Simulation summary

Compound  Symmetry  Case  Functional  Remark  Result
AgCdInSe3  Cm  positive charge carriers (holes)  HSE06 + SOC  -  absolute Seebeck coefficient S(T = 900 K) at doping level N = 1e+18 cm⁻³ 256 μV/K; absolute Seebeck coefficient S(T = 900 K) at doping level N = 1e+19 cm⁻³ 446 μV/K; absolute Seebeck coefficient S(T = 900 K) at doping level N = 1e+20 cm⁻³ 257 μV/K; absolute Seebeck coefficient S(T = 900 K) at doping level N = 1e+21 cm⁻³ 86 μV/K
RbC4N5  P21/c  positive charge carriers (holes)  r²SCAN + SOC  The holes are so heavy that they may hop rather than move in bands, which the calculation assumes  absolute Seebeck coefficient S(T = 900 K) at doping level N = 1e+18 cm⁻³ 807 μV/K; absolute Seebeck coefficient S(T = 900 K) at doping level N = 1e+19 cm⁻³ 608 μV/K; absolute Seebeck coefficient S(T = 900 K) at doping level N = 1e+20 cm⁻³ 410 μV/K; absolute Seebeck coefficient S(T = 900 K) at doping level N = 1e+21 cm⁻³ 209 μV/K
La6ZnGe2S14  P3  positive charge carriers (holes)  r²SCAN + SOC  -  absolute Seebeck coefficient S(T = 900 K) at doping level N = 1e+18 cm⁻³ 758 μV/K; absolute Seebeck coefficient S(T = 900 K) at doping level N = 1e+19 cm⁻³ 560 μV/K; absolute Seebeck coefficient S(T = 900 K) at doping level N = 1e+20 cm⁻³ 364 μV/K; absolute Seebeck coefficient S(T = 900 K) at doping level N = 1e+21 cm⁻³ 184 μV/K
Al2GeO  I-42d  positive charge carriers (holes)  HSE06 + SOC  -  absolute Seebeck coefficient S(T = 900 K) at doping level N = 1e+18 cm⁻³ 11 μV/K; absolute Seebeck coefficient S(T = 900 K) at doping level N = 1e+19 cm⁻³ 14 μV/K; absolute Seebeck coefficient S(T = 900 K) at doping level N = 1e+20 cm⁻³ 39 μV/K; absolute Seebeck coefficient S(T = 900 K) at doping level N = 1e+21 cm⁻³ 73 μV/K
Sr3Co(CN)3  P63/m  electrons as charge carriers  HSE06 + SOC  -  absolute Seebeck coefficient S(T = 900 K) at doping level N = 1e+18 cm⁻³ -624 μV/K; absolute Seebeck coefficient S(T = 900 K) at doping level N = 1e+19 cm⁻³ -427 μV/K; absolute Seebeck coefficient S(T = 900 K) at doping level N = 1e+20 cm⁻³ -236 μV/K; absolute Seebeck coefficient S(T = 900 K) at doping level N = 1e+21 cm⁻³ -90 μV/K
BeCdSi2As4  I-4  positive charge carriers (holes)  r²SCAN + SOC  -  absolute Seebeck coefficient S(T = 900 K) at doping level N = 1e+18 cm⁻³ 672 μV/K; absolute Seebeck coefficient S(T = 900 K) at doping level N = 1e+19 cm⁻³ 476 μV/K; absolute Seebeck coefficient S(T = 900 K) at doping level N = 1e+20 cm⁻³ 290 μV/K; absolute Seebeck coefficient S(T = 900 K) at doping level N = 1e+21 cm⁻³ 143 μV/K
Al2GeO5  Cmcm  electrons as charge carriers  HSE06 + SOC  -  absolute Seebeck coefficient S(T = 900 K) at doping level N = 1e+18 cm⁻³ -536 μV/K; absolute Seebeck coefficient S(T = 900 K) at doping level N = 1e+19 cm⁻³ -339 μV/K; absolute Seebeck coefficient S(T = 900 K) at doping level N = 1e+20 cm⁻³ -158 μV/K
MgBe2Te3  Cc  electrons  HSE06 + SOC  -  absolute Seebeck coefficient S(T = 900 K) at doping level N = 1e+18 cm⁻³ -577 μV/K; absolute Seebeck coefficient S(T = 900 K) at doping level N = 1e+19 cm⁻³ -382 μV/K; absolute Seebeck coefficient S(T = 900 K) at doping level N = 1e+20 cm⁻³ -211 μV/K; absolute Seebeck coefficient S(T = 900 K) at doping level N = 1e+21 cm⁻³ -79 μV/K
AgIn2SbTe2  Cmc21  positive charge carriers (holes)  HSE06 + SOC  -  absolute Seebeck coefficient S(T = 900 K) at doping level N = 1e+18 cm⁻³ -118 μV/K; absolute Seebeck coefficient S(T = 900 K) at doping level N = 1e+19 cm⁻³ 246 μV/K; absolute Seebeck coefficient S(T = 900 K) at doping level N = 1e+20 cm⁻³ 217 μV/K; absolute Seebeck coefficient S(T = 900 K) at doping level N = 1e+21 cm⁻³ 74 μV/K
YScN2  R-3m  electrons as charge carriers  r²SCAN + SOC  The undoped crystal's own electrons and holes change the coefficient by 10 μV/K or more up to 10¹⁸ per cm³ at 600 K and up to 10¹⁹ at 900 K, and the second set's often at heavier doping and lower temperature too. Those values hang on the gap, and on giving electrons and holes the same relaxation time. r2SCAN usually makes a gap too narrow. HSE06 gives these bands a gap of 0.94 eV  absolute Seebeck coefficient S(T = 900 K) at doping level N = 1e+18 cm⁻³ -143 μV/K; absolute Seebeck coefficient S(T = 900 K) at doping level N = 1e+19 cm⁻³ -258 μV/K; absolute Seebeck coefficient S(T = 900 K) at doping level N = 1e+20 cm⁻³ -203 μV/K; absolute Seebeck coefficient S(T = 900 K) at doping level N = 1e+21 cm⁻³ -69 μV/K
Sr2AgAuO4  C2/m  positive charge carriers (holes)  HSE06 + SOC  -  absolute Seebeck coefficient S(T = 900 K) at doping level N = 1e+18 cm⁻³ 768 μV/K; absolute Seebeck coefficient S(T = 900 K) at doping level N = 1e+19 cm⁻³ 570 μV/K; absolute Seebeck coefficient S(T = 900 K) at doping level N = 1e+20 cm⁻³ 372 μV/K; absolute Seebeck coefficient S(T = 900 K) at doping level N = 1e+21 cm⁻³ 179 μV/K
hexagonal La2O3  P-3m1  electrons as charge carriers  HSE06 + SOC  -  absolute Seebeck coefficient S(T = 900 K) at doping level N = 1e+18 cm⁻³ -785 μV/K; absolute Seebeck coefficient S(T = 900 K) at doping level N = 1e+19 cm⁻³ -586 μV/K; absolute Seebeck coefficient S(T = 900 K) at doping level N = 1e+20 cm⁻³ -389 μV/K; absolute Seebeck coefficient S(T = 900 K) at doping level N = 1e+21 cm⁻³ -199 μV/K
CaGe3S4  Cmcm  positive charge carriers (holes)  HSE06 + SOC  -  absolute Seebeck coefficient S(T = 900 K) at doping level N = 1e+18 cm⁻³ 462 μV/K; absolute Seebeck coefficient S(T = 900 K) at doping level N = 1e+19 cm⁻³ 270 μV/K; absolute Seebeck coefficient S(T = 900 K) at doping level N = 1e+20 cm⁻³ 118 μV/K
Al2Se5  C2/m  holes  r²SCAN + SOC  -  absolute Seebeck coefficient S(T = 900 K) at doping level N = 1e+18 cm⁻³ 694 μV/K; absolute Seebeck coefficient S(T = 900 K) at doping level N = 1e+19 cm⁻³ 497 μV/K; absolute Seebeck coefficient S(T = 900 K) at doping level N = 1e+20 cm⁻³ 305 μV/K; absolute Seebeck coefficient S(T = 900 K) at doping level N = 1e+21 cm⁻³ 141 μV/K
Cu2ScGaO4  P-3m1  electrons as charge carriers  r²SCAN + SOC  -  absolute Seebeck coefficient S(T = 900 K) at doping level N = 1e+18 cm⁻³ -548 μV/K; absolute Seebeck coefficient S(T = 900 K) at doping level N = 1e+19 cm⁻³ -353 μV/K; absolute Seebeck coefficient S(T = 900 K) at doping level N = 1e+20 cm⁻³ -168 μV/K
Li6Si2O7  P-421m  electrons as charge carriers  HSE06 + SOC  -  absolute Seebeck coefficient S(T = 900 K) at doping level N = 1e+18 cm⁻³ -581 μV/K; absolute Seebeck coefficient S(T = 900 K) at doping level N = 1e+19 cm⁻³ -384 μV/K; absolute Seebeck coefficient S(T = 900 K) at doping level N = 1e+20 cm⁻³ -195 μV/K; absolute Seebeck coefficient S(T = 900 K) at doping level N = 1e+21 cm⁻³ -62 μV/K
Rb2TeI6  Fm-3m  positive charge carriers (holes)  r²SCAN + SOC  The undoped crystal's own electrons and holes change the coefficient by 10 μV/K or more up to 10¹⁸ per cm³ at 900 K, and the second set's often at heavier doping and lower temperature too. Those values hang on the gap, and on giving electrons and holes the same relaxation time. r2SCAN usually makes a gap too narrow. HSE06 gives these bands a gap of 1.51 eV  absolute Seebeck coefficient S(T = 900 K) at doping level N = 1e+18 cm⁻³ 586 μV/K; absolute Seebeck coefficient S(T = 900 K) at doping level N = 1e+19 cm⁻³ 553 μV/K; absolute Seebeck coefficient S(T = 900 K) at doping level N = 1e+20 cm⁻³ 357 μV/K; absolute Seebeck coefficient S(T = 900 K) at doping level N = 1e+21 cm⁻³ 159 μV/K
Na2TeO4  Pbcn  electrons as charge carriers  r²SCAN + SOC  -  absolute Seebeck coefficient S(T = 900 K) at doping level N = 1e+18 cm⁻³ -560 μV/K; absolute Seebeck coefficient S(T = 900 K) at doping level N = 1e+19 cm⁻³ -363 μV/K; absolute Seebeck coefficient S(T = 900 K) at doping level N = 1e+20 cm⁻³ -176 μV/K
BaZnF4  Cmc21  electrons as charge carriers  HSE06 + SOC  -  absolute Seebeck coefficient S(T = 900 K) at doping level N = 1e+18 cm⁻³ -552 μV/K; absolute Seebeck coefficient S(T = 900 K) at doping level N = 1e+19 cm⁻³ -355 μV/K; absolute Seebeck coefficient S(T = 900 K) at doping level N = 1e+20 cm⁻³ -170 μV/K
Li3LaBi2  P-3m1  positive charge carriers (holes)  HSE06 + SOC  -  absolute Seebeck coefficient S(T = 900 K) at doping level N = 1e+18 cm⁻³ -10 μV/K; absolute Seebeck coefficient S(T = 900 K) at doping level N = 1e+19 cm⁻³ -6 μV/K; absolute Seebeck coefficient S(T = 900 K) at doping level N = 1e+20 cm⁻³ 32 μV/K; absolute Seebeck coefficient S(T = 900 K) at doping level N = 1e+21 cm⁻³ 62 μV/K
anti-NiAs-type RhB  -  electrons as charge carriers  HSE06 + SOC  -  absolute Seebeck coefficient S(T = 900 K) at doping level N = 1e+18 cm⁻³ 0 μV/K; absolute Seebeck coefficient S(T = 900 K) at doping level N = 1e+19 cm⁻³ 0 μV/K; absolute Seebeck coefficient S(T = 900 K) at doping level N = 1e+20 cm⁻³ 0 μV/K; absolute Seebeck coefficient S(T = 900 K) at doping level N = 1e+21 cm⁻³ 0 μV/K
ordered ZrSb0.5P0.5  P63/mmc  electrons as charge carriers  HSE06 + SOC  -  absolute Seebeck coefficient S(T = 900 K) at doping level N = 1e+18 cm⁻³ -22 μV/K; absolute Seebeck coefficient S(T = 900 K) at doping level N = 1e+19 cm⁻³ -22 μV/K; absolute Seebeck coefficient S(T = 900 K) at doping level N = 1e+20 cm⁻³ -25 μV/K; absolute Seebeck coefficient S(T = 900 K) at doping level N = 1e+21 cm⁻³ -37 μV/K
Bi3(TeO6)(BO3)  P63  holes  HSE06 + SOC  -  absolute Seebeck coefficient S(T = 900 K) at doping level N = 1e+18 cm⁻³ 754 μV/K; absolute Seebeck coefficient S(T = 900 K) at doping level N = 1e+19 cm⁻³ 555 μV/K; absolute Seebeck coefficient S(T = 900 K) at doping level N = 1e+20 cm⁻³ 359 μV/K; absolute Seebeck coefficient S(T = 900 K) at doping level N = 1e+21 cm⁻³ 174 μV/K
La3ZnAlS7  P63  positive charge carriers (holes)  r²SCAN + SOC  -  absolute Seebeck coefficient S(T = 900 K) at doping level N = 1e+18 cm⁻³ 715 μV/K; absolute Seebeck coefficient S(T = 900 K) at doping level N = 1e+19 cm⁻³ 517 μV/K; absolute Seebeck coefficient S(T = 900 K) at doping level N = 1e+20 cm⁻³ 321 μV/K; absolute Seebeck coefficient S(T = 900 K) at doping level N = 1e+21 cm⁻³ 137 μV/K
Rb2PdC2  P-3m1  positive charge carriers (holes)  HSE06 + SOC  -  absolute Seebeck coefficient S(T = 900 K) at doping level N = 1e+18 cm⁻³ 800 μV/K; absolute Seebeck coefficient S(T = 900 K) at doping level N = 1e+19 cm⁻³ 601 μV/K; absolute Seebeck coefficient S(T = 900 K) at doping level N = 1e+20 cm⁻³ 403 μV/K; absolute Seebeck coefficient S(T = 900 K) at doping level N = 1e+21 cm⁻³ 204 μV/K
SnV4O12  C2  electrons as charge carriers  HSE06 + SOC  The electrons are so heavy that they may hop rather than move in bands, which the calculation assumes  absolute Seebeck coefficient S(T = 900 K) at doping level N = 1e+18 cm⁻³ -812 μV/K; absolute Seebeck coefficient S(T = 900 K) at doping level N = 1e+19 cm⁻³ -613 μV/K; absolute Seebeck coefficient S(T = 900 K) at doping level N = 1e+20 cm⁻³ -415 μV/K; absolute Seebeck coefficient S(T = 900 K) at doping level N = 1e+21 cm⁻³ -216 μV/K
Sr2Pd3P3  Immm  positive charge carriers (holes)  r²SCAN + SOC  The undoped crystal's own electrons and holes change the coefficient by 10 μV/K or more up to 10²¹ per cm³ at 300 K, up to 10²¹ at 600 K and up to 10²¹ at 900 K, and the second set's often at heavier doping and lower temperature too. Those values, of which some even have their sign reversed, hang on the overlap, and on giving electrons and holes the same relaxation time. r2SCAN can close a real gap  absolute Seebeck coefficient S(T = 900 K) at doping level N = 1e+18 cm⁻³ -2 μV/K; absolute Seebeck coefficient S(T = 900 K) at doping level N = 1e+19 cm⁻³ -2 μV/K; absolute Seebeck coefficient S(T = 900 K) at doping level N = 1e+20 cm⁻³ -2 μV/K
LiNb3O8  C2/c  electrons  HSE06 + SOC  -  absolute Seebeck coefficient S(T = 900 K) at doping level N = 1e+18 cm⁻³ -734 μV/K; absolute Seebeck coefficient S(T = 900 K) at doping level N = 1e+19 cm⁻³ -536 μV/K; absolute Seebeck coefficient S(T = 900 K) at doping level N = 1e+20 cm⁻³ -338 μV/K; absolute Seebeck coefficient S(T = 900 K) at doping level N = 1e+21 cm⁻³ -145 μV/K
ZnAlON  Pca21  positive charge carriers (holes)  r²SCAN + SOC  -  absolute Seebeck coefficient S(T = 900 K) at doping level N = 1e+18 cm⁻³ 786 μV/K; absolute Seebeck coefficient S(T = 900 K) at doping level N = 1e+19 cm⁻³ 588 μV/K; absolute Seebeck coefficient S(T = 900 K) at doping level N = 1e+20 cm⁻³ 390 μV/K; absolute Seebeck coefficient S(T = 900 K) at doping level N = 1e+21 cm⁻³ 192 μV/K
BrCl  Cmcm  electrons as charge carriers  HSE06 + SOC  -  absolute Seebeck coefficient S(T = 900 K) at doping level N = 1e+18 cm⁻³ -846 μV/K; absolute Seebeck coefficient S(T = 900 K) at doping level N = 1e+19 cm⁻³ -647 μV/K; absolute Seebeck coefficient S(T = 900 K) at doping level N = 1e+20 cm⁻³ -449 μV/K; absolute Seebeck coefficient S(T = 900 K) at doping level N = 1e+21 cm⁻³ -254 μV/K
β-SnSe  -  positive charge carriers (holes)  HSE06 + SOC  -  absolute Seebeck coefficient S(T = 900 K) at doping level N = 1e+18 cm⁻³ 144 μV/K; absolute Seebeck coefficient S(T = 900 K) at doping level N = 1e+19 cm⁻³ 335 μV/K; absolute Seebeck coefficient S(T = 900 K) at doping level N = 1e+20 cm⁻³ 201 μV/K; absolute Seebeck coefficient S(T = 900 K) at doping level N = 1e+21 cm⁻³ 78 μV/K
C6H8BKN4  Cmc21  electrons  HSE06 + SOC  -  absolute Seebeck coefficient S(T = 900 K) at doping level N = 1e+18 cm⁻³ -711 μV/K; absolute Seebeck coefficient S(T = 900 K) at doping level N = 1e+19 cm⁻³ -512 μV/K; absolute Seebeck coefficient S(T = 900 K) at doping level N = 1e+20 cm⁻³ -315 μV/K; absolute Seebeck coefficient S(T = 900 K) at doping level N = 1e+21 cm⁻³ -128 μV/K